Simulation summary

[r²SCAN] CoCu7Ga8Al8 (F-43m): unit cell volume = 1488 Å³, number of formula units Z = 4
[PET-OMat-S (machine-learned potential)] Nb4Mo (R-3m): cell volume (hexagonal axes, Z = 3) = 265.7 Å³
[GGA-PBEsol] LiScSe2 (R-3m): unit cell volume (hexagonal axes, Z = 3) = 238.6 Å³
[GGA-PBEsol] Ti2HfMoSi4 (Pmm2): unit cell volume = 119.3 Å³, number of formula units Z = 1
[GGA-PBEsol] KLaO2 (R-3m): unit cell volume (hexagonal axes, Z = 3) = 218.5 Å³
[rev-vdW-DF2] PdSeS (P21/c): conventional cell volume (Z = 4) = 240.3 Å³
[GGA-PBEsol] Sn3Si4C2Ge5 (R3m): unit-cell volume (hexagonal axes) = 866.2 Å³, number of formula units Z = 3
[r²SCAN+rVV10] β-AuSe (C2/m): unit cell volume (8 atoms) = 183.3 Å³
[GGA-PBEsol] Ga5ScN6 (C2/m): cell volume V = 234.0 Å³, number of formula units Z = 2
[r²SCAN] Sr2SnTe3 (Immm): unit cell volume = 434.5 Å³, number of formula units Z = 2, volume per atom = 36.21 Å³
[r²SCAN] CaYCo2Si4 (Amm2): volume of the unit cell (16 atoms) = 261.6 Å³
[r²SCAN+U] MoO(PO4) (P-1): unit cell volume = 358.1 Å³, number of formula units Z = 4
[r²SCAN] BeB2O4 (Cc): cell volume = 398.7 Å³, number of atoms in the cell = 56
[GGA-PBEsol] InGaO2 (R-3m): cell volume V (hexagonal axes) = 152.0 Å³, number of formula units Z = 3
[HSE03] TaWSi2 (Amm2): cell volume V = 117.3 Å³, number of atoms in the cell = 8
[WC] YMnCuP2 (I-4m2) (remark: not the ground state): volume of the conventional unit cell = 144.9 Å³, number of formula units Z = 2, volume per atom = 14.49 Å³
[r²SCAN] YGeS (I4/mmm): conventional cell volume (12 atoms) = 251.5 Å³
[r²SCAN] CsO4I (F-43m): volume of the conventional unit cell = 598.1 Å³, number of formula units Z = 4, volume per atom = 24.92 Å³
[HSE12] Hf2In2N (R-3m): conventional cell volume (hexagonal axes) = 279.3 Å³, number of atoms in the cell = 15, volume per atom = 18.62 Å³
[GGA-PBEsol] Zr4InSnN2 (P-6m2): cell volume (8 atoms) = 135.5 Å³
[PET-MAD-S 1.6 (machine-learned potential)] TaNbC (P31m): volume of the unit cell = 124.8 Å³, number of atoms in the cell = 9
[GFN1-xTB (tight binding)] GaAl2PAs2 (Immm): conventional cell volume = 208.6 Å³, number of formula units Z = 2, volume per atom = 17.39 Å³
[HSE] K4Fe3F12 (R-3m): unit cell volume (hexagonal axes, 57 atoms) = 824.2 Å³, volume per atom = 14.46 Å³
[PET-OMat-S (machine-learned potential)] ScCuRhSi2 (F222): unit cell volume = 303.0 Å³, number of atoms in the cell = 20, volume per atom = 15.15 Å³
[LDA] Hf5CN4 (R-3m): unit cell volume (hexagonal axes) = 339.2 Å³, number of formula units Z = 3
[PBE+D3(BJ)] ZrSSe (P3m1): unit cell volume (Z = 2) = 139.8 Å³
[optB88-vdW] RuPtAl2 (Pmmm): volume of the conventional unit cell (4 atoms) = 57.02 Å³
[r²SCAN+D3(BJ)] LaTe2 (P4/nmm): unit cell volume = 190.4 Å³, number of atoms in the cell = 6
[PW91] CsCl-type RuSi: volume of the unit cell (2 atoms) = 25.49 Å³
[r²SCAN+rVV10] Ni11Ge3S2 (I4/mmm): unit cell volume = 388.8 Å³, number of atoms in the cell = 32
[r²SCAN] KZnPO4 (Pna21): unit cell volume (28 atoms) = 406.0 Å³
[GGA-PBE] LaSn (Pnma): cell volume = 258.2 Å³, number of atoms in the cell = 8